Simulation summary

CaCdBi2S4Br2 in #12; HSE06 (remark: doubtful: it includes the strain energy of another functional's geometry); energy of mixing from CaBiS2Br and CdBiS2Br in the C2/m structure -12.87 meV/atom